Calculated properties

Calculations on SnZnTiTe₄ (#160) with rVV10 yield a unit cell volume (hexagonal axes, 21 atoms) of 640.9 Å³ and a volume per atom of 30.52 Å³.
With r2SCAN+D3, we obtain for rock-salt EuS (Fm-3m) a volume of the conventional unit cell of 198.6 Å³ and a number of atoms in the cell of 8.
Calculations on Ag4AuIn3 (P2/m) with PET-OMat-S (machine-learned potential) yield a volume of the conventional unit cell (Z = 1) of 160.4 Å³.
With WC, we obtain for LiBaAs (P63/mmc) a unit cell volume (6 atoms) of 160.0 Å³ and a volume per atom of 26.67 Å³.
With rVV10, we obtain for ZrSnPtS₆ (#156) a cell volume V (9 atoms) of 197.1 Å³ and a volume per atom of 21.90 Å³.
Calculations on rock-salt VC (Fm-3m) with MACE-MPA-0 (machine-learned potential) yield a volume of the conventional unit cell of 71.87 Å³, a number of formula units Z of 4 and a volume per atom of 8.984 Å³.
With rev-vdW-DF2, we obtain for CsAuTe (#51) a unit-cell volume (6 atoms) of 236.2 Å³.
With DFT (PBEsol), we obtain for LaScTiRuO₆ (#146) a unit-cell volume (hexagonal axes, Z = 3) of 358.8 Å³ and a volume per atom of 11.96 Å³.